Ba<sub>2</sub>Re<sub>6</sub>S<sub>11</sub> in #167 | r2SCAN shifted to the HSE06 gap | calculated blueshift of the absorption onset from the bandgap: 0.09 eV | direct optical absorption onset E<sub>onset</sub> at 10 μm⁻¹: 2.59 eV | direct absorption coefficient at 589 nm: 0.00 per μm | ideal solar cell efficiency for a 0.5 μm thick absorber with direct absorption only: 18.1 %